First-principles data

| crystal | symmetry | case | method | remark | result |
|---|---|---|---|---|---|
| A15 Ta3Au | #223 | +1% (001) biaxial strain, out-of-plane dimension fixed | EAM (force field) | - | wavenumber of the lowest-lying optical phonon at the Brillouin zone centre (negative if imaginary) 64.99 cm^-1 |
| trigonal Au2 Mg1 Si2 Sr1 | #164 | - | DFT (PBEsol) | - | wavenumber of the lowest-lying optical phonon at the Brillouin zone centre (negative if imaginary) 60.13 cm^-1; phonon-limited in-plane resistivity ρab at room temperature 24.71 μΩ·cm; ρph(300 K) along c 59.29 μΩ·cm; electron-phonon coupling constant λ 0.716; mean free path of electrons at room temperature 6.856 nm |
| tetragonal Bi1 Ca4 S1 Sb1 | #107 | conduction-band electrons | r²SCAN + SOC | The undoped crystal's own electrons and holes change the coefficient by 10 μV/K or more up to 10¹⁸ per cm³ at 900 K, and the second set's often at heavier doping and lower temperature too. Those values hang on the gap, and on giving electrons and holes the same relaxation time. r2SCAN usually makes a gap too narrow | (S²σ/τ)_max at room temperature subject to abs(S) ≥ 100 μV/K 6.9 ×10¹⁰ W/(m K² s) |
| monoclinic Cd1 Mg2 Te4 Zn1 | #8 | under uniaxial strain of -0.5% in the [001] direction | HLE17 | - | CBM effective mass 0.19 m_0 |
| CaFe2O4-type strontium yttrium oxide | - | p-type transport | r²SCAN + SOC | - | Seebeck coefficient (1e+18 cm⁻³ doping, 300 K) 643 uV/K; Seebeck coefficient (1e+19 cm⁻³ doping, 300 K) 446 uV/K; Seebeck coefficient (1e+20 cm⁻³ doping, 300 K) 256 uV/K; Seebeck coefficient (1e+21 cm⁻³ doping, 300 K) 106 uV/K |
| orthorhombic In1 K1 Rb2 Sb2 | #72 | - | r²SCAN+rVV10 | - | average volume per atom 40.0 Å³/atom |
| cubic K2 O6 Pu1 Tl1 | #225 | - | r2SCAN meta-GGA | has imaginary modes | largest imaginary phonon frequency -23 cm^-1; maximum phonon wavenumber 725 cm^-1 |
| rhombohedral manganese(III) sulfide | #167 | - | PBEsol+DMFT | - | largest persistent d-electron local moment in the paramagnet 3.030 μ_B; largest instantaneous d-shell moment m_inst 3.349 μ_B |
| Co2Pt | Pnma | - | r2SCAN meta-GGA | - | shear modulus 96 GPa; Young's modulus E 251 GPa |
| BiInS2 | R-3m | - | HSE06 + SOC | - | ratio of a-axis electrical conductivity to relaxation time at room temperature without doping 450 ×10¹⁸ per Ω m s; ratio of a-axis electrical conductivity to relaxation time at 600 K without doping 450 ×10¹⁸ per Ω m s; ratio of a-axis electrical conductivity to relaxation time at 900 K without doping 450 ×10¹⁸ per Ω m s |
| PbMnCl6 | C2/c | - | r²SCAN+U+rVV10 | - | occupied Cl 3p band center relative to the valence band maximum -1.72 eV |
| orthorhombic Au1 Ga2 In1 La1 | #44 | - | SCAN+rVV10 | - | near-Fermi-level density of states (DOS, window half-width ≈ 0.4 eV) 0.283 states/eV per atom |
| orthorhombic Bi1 La6 S4 | #63 | - | r²SCAN+rVV10 | - | bismuth electric field gradient (Vzz) -25.4 ×10²¹ V/m²; asymmetry parameter η of the Bi EFG tensor 0.16; magnitude of e²qQ/h at the Bi site 259 MHz; Bi NQR frequency ν_NQR (highest line) 43.1 MHz |
| hexagonal Ir1 Y1 Zn1 | #189 | - | r2SCAN meta-GGA | - | average volume per atom 18.9 Å³/atom |
| triclinic Ag16 Hg8 Ni1 O32 Si7 | #1 | - | r2SCAN meta-GGA | - | volumetric mass density 7.43 g/cc; energy relative to the most stable decomposition products 89 meV per atom; atomisation energy per atom 3.90 eV/atom; Fermi-level density of states 0.00 per eV per atom |
| orthorhombic Pd1 Ti2 Zn3 | #69 | - | r2SCAN meta-GGA | - | B0 122 GPa |